Calculated properties

| compound | space group | system | theory | computed energy band gap [eV] | expt. |
|---|---|---|---|---|---|
| Ti2S | #194 | - | mBEEF | 0.00 | Ti2S (Pnnm): band gap 0 eV (metallic, no gap) |
| K3CuCl5 | #72 | - | DFT-HSE06 | 2.25 | - |
| LiZrRhSn | F-43m | - | DFT-HSE06 | 1.82 | - |
| Cs2Te2 | #55 | - | G0W0 with spin-orbit coupling | 2.49 | - |
| AlB2As3 | #119 | at 7.5 GPa | DFT-HSE06 | 1.21 | - |
| CaAu5Zn2 | #71 | - | DFT-r2SCAN | 0.00 | - |
| NaCuMnTe2 | #156 | - | DFT-HSE06 | 1.81 | - |
| cubic Sb2O3 | - | - | AM05 | 3.33 | band gap 4.2 eV (senarmontite) |
| Ni3PdPt3 | R-3 | - | DFT-HSE06 | 0.00 | - |
| FrSb2 | #12 | - | DFT-HSE06 | 0.97 | - |
| Cu2MnSiSe4 | #121 | +1.6% biaxial strain in the (001) plane | PBEsol+SOC | 0.45 | - |
| LiZrPdIn | #129 | - | LAK | 0.00 | - |
| PbAlTeO6 | #163 | - | DFT-HSE06 | 0.00 | - |
| ordered K0.5Rb0.5HF2 | #97 | at 4 GPa | DFT-HSE06 | 9.53 | - |
| CaAu2Ge | Cmcm | - | DFT-r2SCAN | 0.00 | - |
| ordered Ba1.5Sr1.5BeO4 | #5 | - | an optimally tuned hybrid with spin-orbit coupling | 5.40 | - |
| BaPdRuO6 | #149 | - | DFT-HSE06 | 0.78 | - |
| GeSi6C | #160 | +0.8% uniaxial strain along [1-100] | DFT (LDA) | 0.00 | - |
| Ba7At2Cl12 | #174 | - | r²SCAN+rVV10 | 4.36 | - |
| Bi2AlS4Cl | C2/m | at 1.5 GPa | WC | 1.76 | - |
| CdSiTe3 | #136 | - | G0W0 with spin-orbit coupling | 2.12 | - |
| V3Mo3Al2C4 | #164 | - | HISS | 0.00 | - |
| In6AsP3Sb2 | #1 | - | HSE12s | 0.52 | - |
| TlPbMnCl5 | #15 | - | DFT-HSE06 | 4.59 | - |